First-principles data

Mg3Sb2As4 (C2/m) / r2SCAN+rVV10 / conventional cell volume (Z = 4) 917.6 Å³
Sr3AgAu2Sb3 (P63/mmc) / DFT-r2SCAN / unit-cell volume (Z = 2) 510.7 Å³ / volume per atom 28.37 Å³
rhombohedral WIn₃Al₃O₁₂ (#146) / DFT-r2SCAN / unit-cell volume (hexagonal axes, Z = 3) 625.4 Å³
monoclinic Zr₅Pb₄BaO₁₅ (#8) / DFT-r2SCAN / cell volume 738.5 Å³ / number of atoms in the cell 50
monoclinic PbSnCa₄O₈ (#10) / DFT-PBE / cell volume (14 atoms) 193.8 Å³
monoclinic Ga₈Au₃Ca₃ (#12) / DFT-r2SCAN / unit cell volume 540.7 Å³ / number of formula units Z 2
monoclinic Bi₂NbTa (#8) / WC / unit cell volume 365.4 Å³ / number of formula units Z 4
tetragonal CdCuAgSiS₄ (#82) / DFT-PBEsol / volume of the unit cell (Z = 2) 320.0 Å³
rhombohedral SnZn₂SiO₆ (#146) / DFT-r2SCAN / unit cell volume (hexagonal axes, 30 atoms) 304.0 Å³
orthorhombic CaBaSi₄ (#20) / MACE-MPA-0 (machine-learned potential) / cell volume 564.4 Å³ / number of formula units Z 4
tetragonal Al₄W₂Sc (#139) / MS2 / volume of the conventional unit cell 228.6 Å³ / number of formula units Z 2
hexagonal SrAs (#189) / HSEsol / unit cell volume 360.1 Å³ / number of formula units Z 6
orthorhombic Nb₄TaP₅ (#38) / PET-OMat-S (machine-learned potential) / unit cell volume (20 atoms) 323.1 Å³
orthorhombic Sn₂SSe (#31) / DFT (LDA) / unit cell volume (8 atoms) 195.1 Å³
trigonal AlGa₃PAs₃ (#156) / DFT-PBEsol / volume of the conventional unit cell (8 atoms) 176.5 Å³ / volume per atom 22.06 Å³
monoclinic AlCuTe₂ (#6) / HSE06+D3 (remark: doubtful) / unit cell volume (Z = 1) 106.1 Å³
orthorhombic ZrHf₂SiO₈ (#38) / PET-OMAD-S+D3(BJ) (machine-learned potential) / unit cell volume 248.8 Å³ / number of atoms in the cell 24
trigonal SnTi₃O₈ (#156) / MACE-MPA-0 (machine-learned potential) / unit cell volume 313.2 Å³ / number of atoms in the cell 12
Sr2Ni3Al9 (Cmcm) / DFT-PBE / unit cell volume (56 atoms) 953.1 Å³
orthorhombic In₆LaSr (#25) / DFT-r2SCAN / unit-cell volume 225.3 Å³ / number of formula units Z 1
orthorhombic Co₅WNb₂ (#44) / DFT-r2SCAN / unit cell volume (Z = 2) 201.7 Å³
orthorhombic TiZr₂HfN₄ (#69) / PET-MAD-S 1.6 (machine-learned potential) / unit-cell volume 367.1 Å³ / number of formula units Z 4 / volume per atom 11.47 Å³
tetragonal SnZnK₂Se₄ (#82) / DFT-r2SCAN / unit-cell volume (16 atoms) 490.6 Å³
tetragonal CuHoAs₂ (#129) / DFT-r2SCAN / conventional cell volume (8 atoms) 148.0 Å³